First-principles data

## ZrTaRu in Cmcm
r2SCAN meta-GGA results
Drude plasma frequency: 4.53 eV
root-mean-square Fermi velocity: 5.91 ×10⁵ m/s
electrical resistivity times electron MFP: 14.8 ×10⁻¹⁶ Ω m²
smallest principal plasma frequency: 3.10 eV
largest intraband plasma frequency: 5.36 eV
best-axis ρλ: 10.9 ×10⁻¹⁶ Ω m²

## Ba3Ag4Ga2 in C2/m
r2SCAN meta-GGA results
Drude plasma frequency: 2.94 eV
root-mean-square Fermi velocity: 3.93 ×10⁵ m/s
electrical resistivity times electron MFP: 25.2 ×10⁻¹⁶ Ω m²
smallest principal plasma frequency: 2.31 eV
largest intraband plasma frequency: 3.48 eV
best-axis ρλ: 20.4 ×10⁻¹⁶ Ω m²

## VRh in Cmmm
r2SCAN meta-GGA results
Drude plasma frequency: 2.99 eV
root-mean-square Fermi velocity: 3.06 ×10⁵ m/s
electrical resistivity times electron MFP: 18.3 ×10⁻¹⁶ Ω m²
smallest principal plasma frequency: 1.98 eV
largest intraband plasma frequency: 4.27 eV
best-axis ρλ: 8.69 ×10⁻¹⁶ Ω m²

## BaAg3Ga2 in P6/mmm
r2SCAN meta-GGA results
Drude plasma frequency: 5.08 eV
root-mean-square Fermi velocity: 5.79 ×10⁵ m/s
electrical resistivity times electron MFP: 12.9 ×10⁻¹⁶ Ω m²
smallest principal plasma frequency: 4.16 eV
largest intraband plasma frequency: 6.54 eV
best-axis ρλ: 8.98 ×10⁻¹⁶ Ω m²

## La2Ru in C2/m
r2SCAN+rVV10 results
Drude plasma frequency: 2.53 eV
root-mean-square Fermi velocity: 3.41 ×10⁵ m/s
electrical resistivity times electron MFP: 28.1 ×10⁻¹⁶ Ω m²
smallest principal plasma frequency: 2.08 eV
largest intraband plasma frequency: 2.91 eV
best-axis ρλ: 21.8 ×10⁻¹⁶ Ω m²

## VRuB2 in Pmc21
r2SCAN meta-GGA results
Drude plasma frequency: 3.03 eV
root-mean-square Fermi velocity: 2.27 ×10⁵ m/s
electrical resistivity times electron MFP: 13.5 ×10⁻¹⁶ Ω m²
smallest principal plasma frequency: 2.57 eV
largest intraband plasma frequency: 3.37 eV
best-axis ρλ: 10.4 ×10⁻¹⁶ Ω m²

## MgCuZn4 in Pmma
r2SCAN meta-GGA results
Drude plasma frequency: 7.05 eV
root-mean-square Fermi velocity: 10.4 ×10⁵ m/s
electrical resistivity times electron MFP: 11.0 ×10⁻¹⁶ Ω m²
smallest principal plasma frequency: 6.84 eV
largest intraband plasma frequency: 7.19 eV
best-axis ρλ: 10.2 ×10⁻¹⁶ Ω m²

## Ca2AgZnN in P21/m
r2SCAN meta-GGA results
Drude plasma frequency: 3.37 eV
root-mean-square Fermi velocity: 5.17 ×10⁵ m/s
electrical resistivity times electron MFP: 25.5 ×10⁻¹⁶ Ω m²
smallest principal plasma frequency: 1.79 eV
largest intraband plasma frequency: 5.15 eV
best-axis ρλ: 12.5 ×10⁻¹⁶ Ω m²

## SnIrS4 in C2/m
r2SCAN+rVV10 results
Drude plasma frequency: 2.39 eV
root-mean-square Fermi velocity: 2.31 ×10⁵ m/s
electrical resistivity times electron MFP: 22.1 ×10⁻¹⁶ Ω m²
smallest principal plasma frequency: 1.42 eV
largest intraband plasma frequency: 3.13 eV
best-axis ρλ: 13.8 ×10⁻¹⁶ Ω m²

## Ca8Pd2Cu in Cm
r2SCAN meta-GGA results
Drude plasma frequency: 2.57 eV
root-mean-square Fermi velocity: 3.52 ×10⁵ m/s
electrical resistivity times electron MFP: 28.1 ×10⁻¹⁶ Ω m²
smallest principal plasma frequency: 2.51 eV
largest intraband plasma frequency: 2.60 eV
best-axis ρλ: 27.3 ×10⁻¹⁶ Ω m²

## Ca3Pt4Al7 in C2/m
r2SCAN meta-GGA results
Drude plasma frequency: 3.80 eV
root-mean-square Fermi velocity: 5.30 ×10⁵ m/s
electrical resistivity times electron MFP: 19.4 ×10⁻¹⁶ Ω m²
smallest principal plasma frequency: 2.62 eV
largest intraband plasma frequency: 4.95 eV
best-axis ρλ: 11.9 ×10⁻¹⁶ Ω m²

## Sr2Pd3Ag in P63/mmc
r2SCAN meta-GGA results
Drude plasma frequency: 3.00 eV
root-mean-square Fermi velocity: 4.53 ×10⁵ m/s
electrical resistivity times electron MFP: 26.4 ×10⁻¹⁶ Ω m²